## Ca4Hf3O10 (I4/mmm)
DFT-HSE06 results
unit cell volume: 465.2 Å³
number of formula units Z: 2

## Ba2FeNi3P8 (P-4m2)
SevenNet-l3i5 (machine-learned potential) results
unit cell volume (14 atoms): 247.0 Å³

## HfTiO4 (P21)
DFT-PBEsol results
unit cell volume (12 atoms): 121.4 Å³

## Hf₃MoN (Pm3̄m)
DFT-r2SCAN results
unit cell volume: 85.16 Å³
number of formula units Z: 1
volume per atom: 17.03 Å³